Calculated properties

* As4BGa3 (#115): PBEsol unit cell volume 161.2 Å³, number of formula units Z 1, volume per atom 20.15 Å³